Compound	Symmetry	Method	Result
Co1 Mn1 Sc1 V1	P4mm	LDA	unit cell volume (Z = 1) 50.29 Å³; volume per atom 12.57 Å³
Ba1 Fe2 Mn1 O6	C2/m	PBE	unit cell volume (Z = 2) 285.2 Å³
B16 Mg4 Os1 Ru3	Pm	r²SCAN+rVV10	cell volume V 223.9 Å³; number of atoms in the cell 24
CaGeTe2	R-3m	HSE06	volume of the conventional unit cell (hexagonal axes, 12 atoms) 357.5 Å³
Ag1 Co3 Nb1 Ni1	R3m	CHGNet 0.3.0 (machine-learned potential)	volume of the conventional unit cell (hexagonal axes, Z = 3) 231.5 Å³
Li2Ta4O11	R-3c	PBEsol	volume of the unit cell (hexagonal axes) 1225 Å³; number of formula units Z 6
Ag2 Na1 O4 P1	I-42m	r²SCAN	unit-cell volume 212.6 Å³; number of atoms in the cell 16
Ba2PdS	Imma	PBEsol	unit cell volume (Z = 8) 1030 Å³; volume per atom 32.18 Å³
half-Heusler LiCdSb	-	r²SCAN+D3(BJ)	cell volume (Z = 4) 291.0 Å³
C2 Ge3 Pb5	Cm	PBEsol	unit cell volume (Z = 2) 513.7 Å³
vanadium aluminum carbide (V₂AlC)	R-3m	PBEsol	cell volume V (hexagonal axes) 143.0 Å³; number of formula units Z 3
Pt2 Rh1	Immm	HSE06	unit cell volume 87.57 Å³; number of formula units Z 2
In1 Pd1 Ti1 Zn1	F-43m	AM05	volume of the conventional unit cell 256.9 Å³; number of formula units Z 4
Ir1 Pt7 Si8	Pm	MACE-MPA-0 (machine-learned potential)	cell volume V (Z = 1) 241.6 Å³
PZT 50/50 (Pb₂ZrTiO₆)	P4/mmm	r²SCAN	unit cell volume 132.7 Å³; number of atoms in the cell 10; volume per atom 13.27 Å³
Al1 In1 Ra1 Se4	P4/nbm	r²SCAN+rVV10	unit cell volume (14 atoms) 447.6 Å³